Calculated properties

Formula & Space group & System & Theory & Result \\
\hline
Al$_2$Bi$_3$O$_9$Ru & P-3m1 & - & HSE06 & maximum atom-resolved spin moment 0.824 Bohr magnetons \\
MoTe$_2$(0001) [P6$_3$/mmc] covered by AlSb(110) [F-43m] & - & - & r²SCAN+rVV10 & work of separation 0.227 J/m²; minimum interfacial distance 3.80 Å; interface dipole barrier -0.0410 eV \\
hexagonal Tb$_3$CuSiSe$_7$ & P6$_3$ & Zr$_{\mathrm{Tb}}$ & r²SCAN with HSE06 band edges & zero-phonon line for hole capture in charge state 0 1.63 eV; relaxation energy for hole capture in charge state 0 0.24 eV; mean phonon energy E$_{ph}$ for capture of a hole by the 0 charge state 20 meV; HR factor S, lower limit (h⁺ capture, charge state 0) 11.9; classical hole capture barrier from the configuration coordinate diagram (initial charge 0) 2.01 eV; luminescence band maximum for radiative capture of a hole by the defect with charge 0 1.39 eV \\
AgAuV$_{10}$ & C2/m & - & PBEsol & minimum optical phonon frequency ω$_{min}$ at the Γ point (imaginary modes negative) 46.23 cm⁻¹ \\
Y2InSn3 & Cmmm & - & r2SCAN & C$_{44}$ 30.6 GPa; C$_{55}$ 46.7 GPa; C$_{66}$ 24.4 GPa \\
AsBiMoO$_6$ & C2 & - & HSE06 & magnetic moment 0.00 μB/atom \\
Ga$_6$HfPt & R-3m & - & r2SCAN & reflectance at 450 nm 62 %; reflectance at 550 nm 57 %; reflectance at 633 nm 56 %; reflectance at 650 nm 55 % \\
spinel CdSc$_2$Se$_4$ & - & Li$_{Cd}$ center & r²SCAN+rVV10 with HSE06 band edges & transition level ε(0/-) measured from the VBM 0.04 eV; transition level ε(0/-) measured down from the CBM 1.31 eV \\
BiO$_6$Ru$_2$ & P-31m & - & r²SCAN shifted to the HSE06 gap & refractive index in the long-wavelength limit 4.52; high-frequency relative permittivity 20.4; index of refraction n for 589 nm light 2.19; long-wavelength Δn 1.646; 589 nm birefringence 0.449; photon energy at which the direct absorption coefficient reaches 1 μm⁻¹ 0.69 eV \\
GaLaNi$_2$P & P4/nmm & - & r2SCAN & mean Bader charge on lanthanum atoms 1.53 e; mean Bader charge on nickel atoms -0.29 e; mean Bader charge on gallium atoms -0.07 e; mean Bader charge on phosphorus atoms -0.90 e \\
ordered Hf$_{0.5}$Ti$_{0.5}$P & P-6m2 & - & r2SCAN & L* value 76; a* coordinate in CIELAB color space 1; CIELAB yellow-blue coordinate b* 8; colour coordinate C* (CIELAB) 8 \\
RhB & P63/mmc & - & r2SCAN & average self-force constant of Rh 241 N/m; average self-force constant of B 149 N/m \\
Hf$_2$NbTe & P4/mmm & - & r2SCAN & V/N 20.8 Å³/atom \\
B2 MnZn & Pm-3m & (111) surface, ending in half a plane of Mn over Zn & r2SCAN & vertical relaxation of surface manganese (negative towards the centre of the slab) -0.23 Å \\
Ba$_2$GaSi$_3$ & Pmm2 & - & PBEsol & V/N 24.9 Å³/atom \\
La2W2O9 & P-1 & - & r2SCAN & high-frequency relative permittivity 4.54; ionic dielectric constant 19.9; index of refraction (n) 2.13; birefringence 0.174; optical reflectivity at photon energies below E$_g$ 0.131; optical polarizability 22.7 Å³ per formula unit \\